First-principles data

| crystal | space group | system | functional | remark | net magnetic moment μ [μ_B/atom] |
|---|---|---|---|---|---|
| CuSn2Sb3 | Cc, #9 | - | r2SCAN meta-GGA | - | 0.00 |
| Zr4Cr2IrRh | P4/mmm | on the lattice of Nb4Cr2IrRh | GGA-PBEsol | - | 0.08 |
| La2InSn | Imma, #74 | - | r2SCAN meta-GGA | - | 0.00 |
| Sr2HfTiO6 | P21/c, #14 | - | r²SCAN+U | - | 0.00 |
| Sb2Se5 | Cc | - | r²SCAN+rVV10 | - | 0.00 |
| Ba2PbSbO6 | C2/m, #12 | - | r2SCAN meta-GGA | - | 0.00 |
| ZnNi3 | I4/mmm, #139 | - | TM | - | 0.32 |
| copper(III) fluoride | C2/m, #12 | - | r2SCAN meta-GGA | - | 0.50 |
| CeCo3B2 | P6/mmm, #191 | - | PBE0 | - | 0.01 |
| La5AuSn3 | P63/mcm, #193 | - | r2SCAN meta-GGA | - | 0.21 |
| MnPtCu2 | I4/mmm | +3% uniaxial strain along [110] | GGA-PBEsol | - | 1.02 |
| Hf2TiCrN4 | Imma | Imma order with 46% unlike pairs | r2SCAN meta-GGA | - | 0.26 |
| CuInO(PO4) | Pnma, #62 | - | r2SCAN meta-GGA | - | 0.00 |
| Hf4Pd7Zn4 | P-43m | - | r2SCAN meta-GGA | - | 0.00 |
| dimolybdenum trisulfide | P21/m, #11 | - | LAK | in its own antiferromagnetic order | 0.00 |
| (H3O)Fe(H5O2)F5·2H2O | Pc, #7 | - | r²SCAN+U+rVV10 | - | 0.00 |
| La3YMg | C2/m | - | r2SCAN meta-GGA | - | 0.07 |
| Cs4La3PuS8 | R-3m | - | r²SCAN+rVV10 | - | 0.31 |
| La2CoPdO6 | R-3 | - | r²SCAN+U | - | 0.00 |
| Ca6CoN5 | P63/mcm, #193 | - | r2SCAN meta-GGA | - | 0.00 |
| Ca3Mg4Sn4 | Immm, #71 | - | r²SCAN+rVV10 | - | 0.00 |
| La2Ni4IrSb3 | P-4m2, #115 | - | r2SCAN meta-GGA | - | 0.00 |
| TiV3S5Te3 | P3m1, #156 | - | rev-vdW-DF2 | - | 0.18 |
| Fe6Co | R-3m | at 4.5 GPa | GGA-PBEsol | - | 2.21 |